With HSE06, we obtain for S on O's site next to Zr on Ga's site in beta-Ga2O3 (C2/m) (remark: shallow levels aren't counted) a lowest stable q of 1 e.
With SevenNet-0+D3(BJ) (machine-learned potential), we obtain for monoclinic ScLaGe2O7 (C2, no. 5) a frequency of the lowest Γ-point optical mode (negative values denote imaginary frequencies) of 76.07 cm^-1.
With r2SCAN, we obtain for a (01-12)-oriented trigonal ZnBaO2 surface (P3121, no. 152) (O termination above O and Zn) a calculated surface band gap of 2.29 eV.
Calculations on orthorhombic Zn9Mg2Sr3 (Immm, no. 71) with r2SCAN yield a mean atomic volume of 20.9 A^3/atom.
Calculations on monoclinic AgAs2 (P21/c, no. 14) with r2SCAN yield a n(Ag 4d) per atom summed over filled states of 9.8, an occupied Ag 4d band center relative to the valence band maximum of -4.41 eV, a n(As 4s) per atom summed over filled states of 1.7, an occupied As 4s band center relative to the valence band maximum of -11.20 eV, a n(As 4p) per atom summed over filled states of 3.5 and an occupied As 4p band center relative to the valence band maximum of -3.64 eV.
With r2SCAN, we obtain for trigonal Sn2Ag2HfSc (P3m1, no. 156) a density of states at the Fermi level with spin-orbit coupling of 0.38 per eV per atom.
Calculations on tetragonal TlS (I4/mcm, no. 140) with r²SCAN+rVV10 yield a 11 component of the elastic stiffness tensor in Voigt notation of 53.9 GPa, a 12 component of the elastic stiffness tensor in Voigt notation of 18.2 GPa, a 13 component of the elastic stiffness tensor in Voigt notation of 19.0 GPa, a 33 component of the elastic stiffness tensor in Voigt notation of 91.8 GPa, a 44 component of the elastic stiffness tensor in Voigt notation of 11.0 GPa and a 66 component of the elastic stiffness tensor in Voigt notation of 12.1 GPa.
With B1WC, we obtain for monoclinic Ga5N2PAs2 (Cm, no. 8) a calculated maximum gap around the Fermi energy of 0.427 eV and a calculated E_gap (HOMO-LUMO) of 0.427 eV.
Calculations on orthorhombic Pt2CoSc3 (Cmmm, no. 65) with r2SCAN yield a 44 component of the elastic stiffness tensor in Voigt notation of 63.3 GPa, a 55 component of the elastic stiffness tensor in Voigt notation of 63.6 GPa and a 66 component of the elastic stiffness tensor in Voigt notation of 46.9 GPa.
With r²SCAN+rVV10 shifted to the HSE06 gap, we obtain for trigonal CdMgPbCl6 (P-31c, no. 163) an ordinary refractive index at 589 nm of 1.94 and a refractive index for 589 nm light polarised parallel to the c-axis of 1.93.
Calculations on orthorhombic CuGdSrTe3 (Cmcm, no. 63) with r²SCAN+rVV10 yield an occupied Te 5s band center relative to the valence band maximum of -10.99 eV, a n(Te 5p) per atom summed over filled states of 4.9 and an occupied Te 5p band center relative to the valence band maximum of -2.57 eV.
With r²SCAN+rVV10, we obtain for orthorhombic Cu2RbBr2Cl (Cmcm, no. 63) a n(Cl 3p) per atom summed over filled states of 5.6 and an occupied Cl 3p band center relative to the valence band maximum of -4.62 eV.
With r2SCAN, we obtain for rhombohedral Zr7Ba2O16 (R-3, no. 148) a specific heat c at T = 300 K of 0.425 J g⁻¹ K⁻¹.
With r²SCAN+rVV10, we obtain for CuAlP2S6 (R3) (at 300 K) a κ_L,a of 6.8 W m-1 K-1, a lattice thermal conductivity along [010] of 6.8 W m-1 K-1 and a κ_L,c of 0.99 W m-1 K-1.
Calculations on TaAs (103)/InF3 (10-14) with r²SCAN+rVV10 yield a shortest interatomic distance across the interface of 1.92 angstrom and a dipole-induced potential shift at the interface of -0.86 eV.
Calculations on monoclinic BiMg2Ba2SbH2 (P21/m, no. 11) (2 + 2 superlattice) with HSE06 yield a directionally averaged hole effective mass (harmonic mean) of 0.335 m₀.
Calculations on tetragonal PaBaTlS4 (I4mm, no. 107) with r²SCAN+rVV10 yield a n(Pa 5f) per atom summed over filled states of 1.7, an occupied Pa 5f band center relative to the valence band maximum of -1.31 eV, a n(S 3p) per atom summed over filled states of 4.6 and an occupied S 3p band center relative to the valence band maximum of -1.66 eV.
With r²SCAN+U, we obtain for cubic InNi2O4 (Fd-3m, no. 227) a net magnetization of 0.45 T and a spin polarisation at the Fermi level of 100 %.
With r²SCAN with HSE06 band edges, we obtain for Cd_Zn in cubic ordered Cd0.25Zn0.75Se (P-43m, no. 215) (in the growth that favours it most) a formation energy (E_F = E_g/2) of 0.04 eV.
With r2SCAN, we obtain for rhombohedral Au17Ca2 (R-3m, no. 166) a n(Au 5d) per atom summed over filled states of 9.8 and a DOS-weighted average of E − E_F over occupied Au 5d states of -4.39 eV.
Calculations on rhombohedral ordered Ga0.5Al1.5O3 (R-3, no. 148) with r2SCAN yield a specific heat c at T = 300 K of 0.679 J g⁻¹ K⁻¹.
With PBEsol+DMFT, we obtain for rhombohedral PdHf2Te6 (R-3, no. 148) a largest screened d-shell local moment in the paramagnetic phase of 0.040 Bohr magnetons, a largest unscreened (instantaneous) d-shell local moment of 0.834 Bohr magnetons and a quasiparticle mass renormalisation of 1.015.
Calculations on a (01-15)-oriented rhombohedral As2Te3 surface (R3c, no. 161) with r²SCAN+rVV10 yield a specific surface energy of 0.29 J m⁻².
With r²SCAN+rVV10 with HSE06 band edges, we obtain for Ba vacancy in hexagonal antiperovskite Ba3SbN (P63/mmc) an unpaired electron count at charge +1 of 1, an unpaired electron count at charge 0 of 0.00 and an unpaired electron count at charge -2 of 0.00.